Task: estimate the r2SCAN+rVV10 with HSE06 band edges result for Ca vacancy in Ba2CaAl2As4 (space group C2/m) (in the growth that favours it most) (remark: further charges may be stable).
Answer: formation energy in the +2 charge state with the Fermi level at the valence band maximum 1.83 eV, formation energy in the 0 charge state with the Fermi level at the valence band maximum 2.13 eV and formation energy in the -2 charge state with the Fermi level at the valence band maximum 3.13 eV